DFT results

Sr2BiRuO6 in P21/c / DFT (r2SCAN) / elastic modulus c46: 7.7 GPa
Sr2Mg3Pd2 in C2/m / DFT (r2SCAN) / elastic modulus c46: -0.1 GPa